| Crystal | Space group | Method | Result |
|---|---|---|---|
| MoCoGaC | P-3m1 | PBEsol | unit-cell volume (Z = 2) 92.51 Å³ |
| In2PAs | P-4m2 | PBEsol | cell volume 107.2 Å³; number of formula units Z 1; volume per atom 26.79 Å³ |
| Cs2NaSbF6 | Fm-3m | PBEsol | volume of the conventional unit cell 742.6 Å³; number of atoms in the cell 40 |
| TiMo | Pm-3m | PBEsol | unit cell volume 30.52 Å³; number of formula units Z 1; volume per atom 15.26 Å³ |
| InAuSb2 | R3m | LDA | volume of the conventional unit cell (hexagonal axes, 12 atoms) 366.9 Å³ |
| rock-salt YN | Fm-3m | RPBE | unit cell volume (8 atoms) 120.6 Å³; volume per atom 15.08 Å³ |
| A15 Ta3Au | Pm-3n | r2SCAN | conventional cell volume 141.3 Å³; number of formula units Z 2 |
| TaRu2 | P-6m2 | LDA | volume of the conventional unit cell 87.16 Å³; number of formula units Z 2; volume per atom 14.53 Å³ |
| Mg2CdZn2Se5 | C2 | r2SCAN+rVV10 | cell volume V 499.2 Å³; number of atoms in the cell 20; volume per atom 24.96 Å³ |
| Ag4CoO3 | Cc | PBE+U | cell volume (Z = 4) 481.6 Å³ |
| CsH2ClF8 | P-1 | r2SCAN | cell volume (12 atoms) 190.8 Å³; volume per atom 15.90 Å³ |
| MgZnSe2 | R3m | RPBE | volume of the conventional unit cell (hexagonal axes) 324.4 Å³; number of atoms in the cell 12 |
| VTiC2 | P-6m2 | MACE-MPA-0 (machine-learned potential) | volume of the conventional unit cell 37.87 Å³; number of atoms in the cell 4; volume per atom 9.466 Å³ |
| matlockite-type strontium fluorochloride | P4/nmm | HSE06+D3 | cell volume V 115.1 Å³; number of atoms in the cell 6 |
| Yb4Ni8Sn3Pb | P4/mmm | HSE06 | unit-cell volume 284.4 Å³; number of formula units Z 1 |
| Pb3SnTeSSe2 | C2/m | MACE-MPA-0 (machine-learned potential) | conventional cell volume 965.5 Å³; number of atoms in the cell 32 |
| InGa3TeSe2S | Pm | rev-vdW-DF2 | unit-cell volume 430.2 Å³; number of atoms in the cell 16; volume per atom 26.89 Å³ |
| PrOCl | P4/nmm | PBEsol | volume of the unit cell 106.7 Å³; number of formula units Z 2; volume per atom 17.78 Å³ |
| Fe3SeO6 | P-1 | PBE+U | conventional cell volume (20 atoms) 224.4 Å³ |
| TiMnCo | Imma | PBE | cell volume V 151.1 Å³; number of atoms in the cell 12 |
| BaPt2Pb2 | P21/m | r2SCAN | cell volume 261.0 Å³; number of atoms in the cell 10; volume per atom 26.10 Å³ |
| Ti2AlC MAX phase | P63/mmc | PET-OMat-S (machine-learned potential) | unit cell volume 112.0 Å³; number of atoms in the cell 8 |
| Mn2Mo2Cr3Ru | Pmmm | MACE-MPA-0 (machine-learned potential) | unit-cell volume 107.6 Å³; number of formula units Z 1 |
| C17H17NO3 | P21/m | r2SCAN+rVV10 | cell volume (76 atoms) 659.7 Å³ |
| Hf4NiBi2 | I4/mcm | PBE | volume of the conventional unit cell 633.1 Å³; number of formula units Z 4 |
| Ce4Te3 | I-43d | r2SCAN+rVV10 | cell volume 860.2 Å³; number of formula units Z 4 |
| perovskite-type Sc3BIn | - | PBE | unit cell volume (Z = 1) 103.2 Å³ |
| Hf2Si3Te | Cmcm | r2SCAN+rVV10 | unit cell volume 459.6 Å³; number of formula units Z 4 |
| L12 MnPt3 | Pm-3m | PBEsol | volume of the conventional unit cell 58.04 Å³; number of formula units Z 1 |
| Na2LaFeO6 | P21/m | r2SCAN+U | unit cell volume 257.0 Å³; number of formula units Z 2; volume per atom 12.85 Å³ |
| YNi3Si2 | P63/mmc | r2SCAN | volume of the conventional unit cell (Z = 2) 170.4 Å³; volume per atom 14.20 Å³ |
| Tl4PbTe3 | I4/mcm | optB86b-vdW | cell volume V 1039 Å³; number of atoms in the cell 32 |